{"formula": "orthorhombic Cd2HgS3", "sg": "Imm2", "xc": "Stillinger-Weber (force field)", "cell volume (12 atoms) [Å³]": 299.2, "volume per atom [Å³]": 24.93}
{"formula": "triclinic CuAgGeS3", "sg": "P1", "xc": "PET-OMAD-S (machine-learned potential)", "unit cell volume (12 atoms) [Å³]": 235.1}